Computed values

Within PET-MAD-S 1.6 (machine-learned potential), D022 niobium trialuminide is found to have a unit-cell volume of 126.1 Å³ and a number of atoms in the cell of 8.